DFT results

NiPtSi2 in Pmn21, orthorhombic | PBEsol | conventional cell volume (8 atoms) 107.5 Å³
MgYAu2 in P4/mmm | HSE06 | volume of the unit cell (4 atoms) 82.30 Å³ | volume per atom 20.58 Å³
BiSb in R3m | PET-OMAD-S (machine-learned potential) | conventional cell volume (hexagonal axes, Z = 3) 193.6 Å³
Al20Ga3Nb5Sc2 in Cmmm, orthorhombic | r2SCAN | unit-cell volume 967.8 Å³ | number of formula units Z 2
Hf2ZrTiN4 in C2/m | PBEsol | conventional cell volume (16 atoms) 176.7 Å³
SrCaO2 in I41/amd | SG4 | cell volume 245.7 Å³ | number of atoms in the cell 16 | volume per atom 15.36 Å³
Ba2Bi2O5 in P21/c | r2SCAN | cell volume 339.3 Å³ | number of formula units Z 2
Ca3Mg2Cu2As4 in P-3m1 | PBEsol | unit cell volume 228.5 Å³ | number of formula units Z 1 | volume per atom 20.77 Å³